Simulation summary

Within r2SCAN+rVV10, Mg5MnSb4 (P3m1) (at 300 K) is found to have a third- to second-order force ratio F_3/F_2 in percent at classical thermal displacements of 24, a four-phonon percentage of the total scattering rate of heat-carrying phonons of 11 and a coherence contribution to lattice thermal conductivity in percent of 13.
Within r2SCAN+U, CoTi4(PO4)6 (R-3) (at 600 K) is found to have a third- to second-order force ratio F_3/F_2 in percent at classical thermal displacements of 19, a four-phonon percentage of the total scattering rate of heat-carrying phonons of 30 and a coherence contribution to lattice thermal conductivity in percent of 57.
cubic Y4C3 (#220) (T = 300 K) was studied in r²SCAN, where its third- to second-order force ratio F_3/F_2 in percent at classical thermal displacements equals 14, its four-phonon percentage of the total scattering rate of heat-carrying phonons equals 27 and its coherence contribution to lattice thermal conductivity in percent equals 16.
trigonal GeSi7O16 (#152) (T = 300 K) was studied in r²SCAN, where its third- to second-order force ratio F_3/F_2 in percent at classical thermal displacements equals 13 and its four-phonon percentage of the total scattering rate of heat-carrying phonons equals 36.
Within r2SCAN+rVV10, monoclinic VO5As (#14) (T = 600 K) is found to have a third- to second-order force ratio F_3/F_2 in percent at classical thermal displacements of 21, a four-phonon percentage of the total scattering rate of heat-carrying phonons of 17 and a coherence contribution to lattice thermal conductivity in percent of 18.
cubic Al12W (#204) (T = 300 K) was studied in r²SCAN, where its third- to second-order force ratio F_3/F_2 in percent at classical thermal displacements equals 18, its four-phonon percentage of the total scattering rate of heat-carrying phonons equals 6 and its coherence contribution to lattice thermal conductivity in percent equals 7.
Within r2SCAN+rVV10, tetragonal In5CuSe8 (#111) (T = 600 K) is found to have a third- to second-order force ratio F_3/F_2 in percent at classical thermal displacements of 29, a four-phonon percentage of the total scattering rate of heat-carrying phonons of 27 and a coherence contribution to lattice thermal conductivity in percent of 10.
CdI2-type VI2 (#164) (T = 300 K) was studied in r2SCAN+U+rVV10, where its third- to second-order force ratio F_3/F_2 in percent at classical thermal displacements equals 20, its four-phonon percentage of the total scattering rate of heat-carrying phonons equals 10 and its coherence contribution to lattice thermal conductivity in percent equals 0.00.
Within r²SCAN, cubic K2B12H12 (#202) (T = 600 K) is found to have a third- to second-order force ratio F_3/F_2 in percent at classical thermal displacements of 22.
orthorhombic VY3O6 (#36) (T = 300 K) was studied in r2SCAN+U, where its third- to second-order force ratio F_3/F_2 in percent at classical thermal displacements equals 15, its four-phonon percentage of the total scattering rate of heat-carrying phonons equals 4 and its coherence contribution to lattice thermal conductivity in percent equals 11.
Within r2SCAN+rVV10, BaP15 (P-1) (at 600 K) is found to have a third- to second-order force ratio F_3/F_2 in percent at classical thermal displacements of 25, a four-phonon percentage of the total scattering rate of heat-carrying phonons of 10 and a coherence contribution to lattice thermal conductivity in percent of 15.
TiRuIrAl (F-43m) (at 600 K) was studied in r²SCAN, where its third- to second-order force ratio F_3/F_2 in percent at classical thermal displacements equals 13, its four-phonon percentage of the total scattering rate of heat-carrying phonons equals 5 and its coherence contribution to lattice thermal conductivity in percent equals 1.
hexagonal VYO3 (#185) (T = 600 K) was studied in r2SCAN+U, where its third- to second-order force ratio F_3/F_2 in percent at classical thermal displacements equals 23, its four-phonon percentage of the total scattering rate of heat-carrying phonons equals 6 and its coherence contribution to lattice thermal conductivity in percent equals 15.
Within r²SCAN, monoclinic CuGe2P3 (#9) (T = 300 K) is found to have a third- to second-order force ratio F_3/F_2 in percent at classical thermal displacements of 16 and a four-phonon percentage of the total scattering rate of heat-carrying phonons of 9.
AlGeSe (R-3m) (at 300 K) was studied in r2SCAN+rVV10, where its third- to second-order force ratio F_3/F_2 in percent at classical thermal displacements equals 16, its four-phonon percentage of the total scattering rate of heat-carrying phonons equals 8 and its coherence contribution to lattice thermal conductivity in percent equals 0.00.
monoclinic HfNF (#14) (T = 300 K) was studied in r²SCAN, where its third- to second-order force ratio F_3/F_2 in percent at classical thermal displacements equals 12, its four-phonon percentage of the total scattering rate of heat-carrying phonons equals 9 and its coherence contribution to lattice thermal conductivity in percent equals 7.
monoclinic ZrAsO4F (#12) (T = 300 K) was studied in r²SCAN, where its third- to second-order force ratio F_3/F_2 in percent at classical thermal displacements equals 14, its four-phonon percentage of the total scattering rate of heat-carrying phonons equals 14 and its coherence contribution to lattice thermal conductivity in percent equals 10.
Within r²SCAN, Er2Sn2O7 (Fd-3m) (at 300 K) is found to have a third- to second-order force ratio F_3/F_2 in percent at classical thermal displacements of 13, a four-phonon percentage of the total scattering rate of heat-carrying phonons of 16 and a coherence contribution to lattice thermal conductivity in percent of 18.
trigonal BaPtAs2O8 (#147) (T = 300 K) was studied in r²SCAN, where its third- to second-order force ratio F_3/F_2 in percent at classical thermal displacements equals 15, its four-phonon percentage of the total scattering rate of heat-carrying phonons equals 16 and its coherence contribution to lattice thermal conductivity in percent equals 13.
Within r²SCAN, orthorhombic Zn7P10 (#43) (T = 300 K) is found to have a third- to second-order force ratio F_3/F_2 in percent at classical thermal displacements of 18, a four-phonon percentage of the total scattering rate of heat-carrying phonons of 21 and a coherence contribution to lattice thermal conductivity in percent of 27.
monoclinic CaSr2Ba3Te6 (#12) (T = 300 K) was studied in r2SCAN+rVV10, where its third- to second-order force ratio F_3/F_2 in percent at classical thermal displacements equals 20, its four-phonon percentage of the total scattering rate of heat-carrying phonons equals 11 and its coherence contribution to lattice thermal conductivity in percent equals 5.
Within r²SCAN, orthorhombic IrAsS (#29) (T = 300 K) is found to have a third- to second-order force ratio F_3/F_2 in percent at classical thermal displacements of 10, a four-phonon percentage of the total scattering rate of heat-carrying phonons of 2 and a coherence contribution to lattice thermal conductivity in percent of 0.00.
Within r²SCAN, monoclinic SrSO4 (#14) (T = 600 K) is found to have a third- to second-order force ratio F_3/F_2 in percent at classical thermal displacements of 19.
tetragonal MnSrAsF (#129) (T = 600 K) was studied in r²SCAN, where its third- to second-order force ratio F_3/F_2 in percent at classical thermal displacements equals 29, its four-phonon percentage of the total scattering rate of heat-carrying phonons equals 13 and its coherence contribution to lattice thermal conductivity in percent equals 5.
Within r2SCAN+rVV10, rhombohedral MgCa4Se5 (#166) (T = 600 K) is found to have a third- to second-order force ratio F_3/F_2 in percent at classical thermal displacements of 27, a four-phonon percentage of the total scattering rate of heat-carrying phonons of 21 and a coherence contribution to lattice thermal conductivity in percent of 14.
monoclinic Ta2Ca4O9 (#14) (T = 600 K) was studied in r²SCAN, where its third- to second-order force ratio F_3/F_2 in percent at classical thermal displacements equals 22, its four-phonon percentage of the total scattering rate of heat-carrying phonons equals 19 and its coherence contribution to lattice thermal conductivity in percent equals 58.
Within r²SCAN, 51R-SiC (#160) (T = 300 K) is found to have a third- to second-order force ratio F_3/F_2 in percent at classical thermal displacements of 10, a four-phonon percentage of the total scattering rate of heat-carrying phonons of 1 and a coherence contribution to lattice thermal conductivity in percent of 1.
Within r²SCAN, apatite-type La3Ba2Si3O12F (T = 600 K) is found to have a third- to second-order force ratio F_3/F_2 in percent at classical thermal displacements of 20, a four-phonon percentage of the total scattering rate of heat-carrying phonons of 13 and a coherence contribution to lattice thermal conductivity in percent of 35.
orthorhombic Li3PS4 (#31) (T = 300 K) was studied in r²SCAN, where its third- to second-order force ratio F_3/F_2 in percent at classical thermal displacements equals 20, its four-phonon percentage of the total scattering rate of heat-carrying phonons equals 14 and its coherence contribution to lattice thermal conductivity in percent equals 4.
Within r2SCAN+rVV10, orthorhombic TiRb2P2 (#72) (T = 600 K) is found to have a third- to second-order force ratio F_3/F_2 in percent at classical thermal displacements of 29, a four-phonon percentage of the total scattering rate of heat-carrying phonons of 21 and a coherence contribution to lattice thermal conductivity in percent of 17.
Mg2ZnTeO6 (R3) (at 300 K) was studied in r²SCAN, where its third- to second-order force ratio F_3/F_2 in percent at classical thermal displacements equals 14, its four-phonon percentage of the total scattering rate of heat-carrying phonons equals 11 and its coherence contribution to lattice thermal conductivity in percent equals 3.
monoclinic Pt3Ca2O8 (#12) (T = 600 K) was studied in r²SCAN, where its third- to second-order force ratio F_3/F_2 in percent at classical thermal displacements equals 19, its four-phonon percentage of the total scattering rate of heat-carrying phonons equals 7 and its coherence contribution to lattice thermal conductivity in percent equals 4.